Calculations on SrMg2Bi2 (I4/mmm) (-2% biaxial strain in the (001) plane) with HSE06 hybrid DFT yield a lattice parameter along the a axis of 4.471 Å, a length of lattice vector c of 15.04 Å, a density of 6.125 g/cm^3, a mean NN distance of 3.081 Å, a min. Sr–1NN distance of 3.666 Å and a maximum first-shell Sr–neighbour separation r_max of 3.666 Å. With BEEF-vdW, we obtain for a slab model of the (110) surface of Cu2 La1 (thickness: approx. 13 Å) an average DOS within approximately ±0.2 eV of the Fermi level of 0.723 states/eV per atom. Calculations on defect chalcopyrite HgAl2Se4 (I-4) (at 300 K) with r2SCAN meta-GGA yield a frequency at 50% cumulative lattice thermal conductivity of 21 1/cm and a frequency at 90% cumulative lattice thermal conductivity of 80 1/cm. With r²SCAN+SOC, we obtain for mobile electrons in rhombohedral As2 Be1 K4 (No. 166) an absolute Seebeck coefficient S(T = 600 K) at doping level N = 1e+18 cm⁻³ of -427 μV/K, an absolute Seebeck coefficient S(T = 600 K) at doping level N = 1e+19 cm⁻³ of -234 μV/K and an absolute Seebeck coefficient S(T = 600 K) at doping level N = 1e+20 cm⁻³ of -83 μV/K. With r2SCAN meta-GGA, we obtain for tetragonal Nb1 Ni14 Sc1 (No. 123) a ΔH_f of -0.13 eV atom⁻¹. With r2SCAN meta-GGA, we obtain for monoclinic Ba1 Ge2 Zn3 (No. 12) an interband ε_2 at 3 eV of 19 and an interband ε_2 at 5 eV of 6.6. Calculations on monoclinic As1 P3 Pt2 (No. 4) with HSE06 hybrid DFT yield a computed minimum direct band gap of 1.89 eV and a computed band gap with SOC of 1.29 eV. Calculations on rhombohedral perovskite KNbO3 with HSE06 hybrid DFT yield a computed energy gap of 3.68 eV. With r2SCAN meta-GGA, we obtain for tetragonal Nb1 Pt14 Rh1 (No. 123) a V/N of 15.3 A^3/atom. With r2SCAN meta-GGA, we obtain for τ-boride Ni21B6Sb2 a distance between the nearest nickel and boron atoms of 2.07 Å, a minimum Ni–Ni interatomic distance of 2.43 Å and a distance between the nearest nickel and antimony atoms of 2.44 Å. With r2SCAN meta-GGA, we obtain for tetragonal Ag1 Rh1 Sc2 (No. 123) a principal component of the electric field gradient at the scandium site of -1.58 ×10²¹ V/m², a Sc-site field-gradient asymmetry parameter of 0.43, a magnitude of e²qQ/h at the Sc site of 8.43 MHz, a frequency of the uppermost Sc NQR line of 1.77 MHz, a principal component of the electric field gradient at the rhodium site of -1.00 ×10²¹ V/m² and a Rh-site field-gradient asymmetry parameter of 0.00. Calculations on monoclinic Cs2 Np1 Rh2 S6 (No. 12) with r²SCAN+rVV10 yield a magnetic moment of 0.00 μB per atom.